Simulation summary

crystal  symmetry  theory  density [g/cm³]  energy above competing phases [meV/atom]  cohesive energy [eV/atom]
rhombohedral Li4SrAs2  R-3m  DFT (PBE)  3.25  -13  2.87